{"formula": "a-B0.69P0.23Sr0.08O1.69", "xc": "r²SCAN with HSE06's shift", "remark": "a learned potential made the glass", "calculated optical band gap Eg from the Tauc plot [eV]": 7.585, "n(633 nm)": 1.529}
{"formula": "α-Si3N4", "case": "tantalum at an interstitial site (Ta_i)", "xc": "DD-RSH-CAM", "remark": "further charges may be stable", "emission FWHM at 300 K for electron capture in charge state +2 [eV]": 0.54}
{"formula": "a-Hf0.56Sc0.33Si0.11OxNy (N/(N+O) = 0.5)", "xc": "r²SCAN+rVV10", "remark": "a learned potential made the glass", "300 K min. thermal conductivity (Cahill-Pohl) [W/mK]": 0.99, "Cahill-Pohl minimum thermal conductivity at high temperature [W/mK]": 1.1, "longitudinal sound velocity [km/s]": 5.36, "shear wave speed [km/s]": 2.80}
{"formula": "Cu(NH3)2CO3", "sg": "P2_1/c", "xc": "r²SCAN+U+rVV10", "dNN(N–H) [Å]": 1.02, "dNN(C–O) [Å]": 1.26, "dNN(Cu–N) [Å]": 1.98}